Calculated properties

YZrIn6 [P4/mmm]
functional: r2SCAN meta-GGA
Vzz at the Y nucleus: 1.66 ×10²¹ V/m²
EFG asymmetry parameter η at the Y site: 0.00
Vzz at the Zr nucleus: -2.30 ×10²¹ V/m²
EFG asymmetry parameter η at the Zr site: 0.00
magnitude of e²qQ/h at the Zr site: 9.79 MHz
highest nuclear quadrupole resonance frequency of zirconium: 2.94 MHz

C10H18O6 [P2_1/c]
functional: r²SCAN+rVV10
energy above the ground-state hull: 147 meV/atom
cohesive energy: 4.48 eV per atom
D_calc: 1.62 g/cm^3

Ca2ScSbO6 [P21/m]
functional: r2SCAN meta-GGA
mean atoms-in-molecules (AIM) basin volume for Ca: 11.6 Å^3
mean atoms-in-molecules (AIM) basin volume for Sc: 8.2 Å^3
mean atoms-in-molecules (AIM) basin volume for Sb: 8.8 Å^3
mean atoms-in-molecules (AIM) basin volume for O: 13.6 Å^3

ordered Mg0.5Cd0.5Te [R3m], magnesium vacancy defect, in the growth that favours it most
functional: r²SCAN+rVV10 with HSE06 band edges
defect formation energy ΔHD,q (q = +2, EF = EV): 1.60 eV
defect formation energy ΔHD,q (q = 0, EF = EV): 2.36 eV
defect formation energy ΔHD,q (q = -1, EF = EV): 2.55 eV
defect formation energy ΔHD,q (q = -2, EF = EV): 3.60 eV

La8IrPd2 [C2/m]
functional: r2SCAN meta-GGA
5d-projected electron count per La site in the occupied bands: 2.1
centroid of the occupied La 5d PDOS (EF = 0): -1.42 eV
4f-projected electron count per La site in the occupied bands: 0.1
centroid of the occupied La 4f PDOS (EF = 0): -1.65 eV
5d-projected electron count per Ir site in the occupied bands: 7.9
centroid of the occupied Ir 5d PDOS (EF = 0): -2.94 eV

Zr5N6 [C2/m], zinc in an interstitial position
functional: r2SCAN meta-GGA
remark: with one Zr atom pushed out of its site, with the framework broken
binding energy of an extra zinc atom to the host lattice: 0.13 eV

Fe3Ir [P6_3/mmc]
functional: r²SCAN+SOC
m_orb(Fe) for M ∥ b: 0.079 μ_B
orbital contribution to the Fe magnetic moment with spins oriented along the c axis: 0.096 μ_B

CoAl2Cl8 [C2/c]
functional: r²SCAN+U+rVV10 shifted to the HSE06 gap
optical absorption edge at 1 μm⁻¹ (direct transitions only): 4.52 eV
theoretical absorption threshold measured from the band-gap energy: 0.21 eV
optical absorption edge at 10 μm⁻¹ (direct transitions only): 5.32 eV
coefficient of direct absorption for 589 nm light: 0.00 per μm
ideal solar conversion efficiency of a 0.5 micron thick PV cell without phonon-assisted absorption: 0.0 %

Na2TlInBr4 [P2/m], +3% uniaxial strain along [100], other dimensions held
functional: DFT-LDA
theoretical energy gap: 2.28 eV

BaZn2GaAl [I-4m2]
functional: r2SCAN meta-GGA
shortest Zn–Al bond length: 2.65 angstrom
shortest Zn–Ga bond length: 2.65 angstrom
shortest Ba–Zn bond length: 3.39 angstrom

CaPdTe [P63/mmc]
functional: HSE06+SOC
ni(300 K): 5.4e+16 cm^-3
ni(600 K): 9e+17 cm^-3
ni(900 K): 4.7e+18 cm^-3

Ta4Ir [I4/m]
functional: r2SCAN meta-GGA
unscreened plasma energy of the conduction electrons: 4.96 eV
smallest eigenvalue of the unscreened plasma frequency tensor: 4.85 eV
lowest-energy plasmon: 22.84 eV
Q_LSP (−ε′/ε″) at 633 nm: 0.18
solar-weighted absorptance of an optically thick sample: 34 %
daylight transmission at 10 nm thickness: 17 %

SrCuScTe3 [Cmcm]
functional: HSE06 hybrid DFT
theoretical energy gap: 0.96 eV

Hg3In2Se6 [R3]
functional: r²SCAN+rVV10
volume per atom: 28.8 Å3/atom

PdS [P42/mmc]
functional: PBEsol+DMFT
long-time d-shell moment in the paramagnet (maximum over sites): 0.000 μ_B
maximum instantaneous local moment of a d shell: 0.842 μ_B

CuInSeS [Cc], at 300 K
functional: r2SCAN meta-GGA
lattice heat conductivity: 6.6 W m-1 K-1
kL (no isotope scattering): 6.6 W m-1 K-1
lattice thermal conductivity κL for 100 nm grains: 2.5 W m-1 K-1
phonon thermal diffusivity Dph: 3.9 mm²/s
isochoric heat capacity Cv: 1.70 MJ/(m³ K)
specific-heat-weighted anharmonic phonon linewidth in percent of frequency: 3.0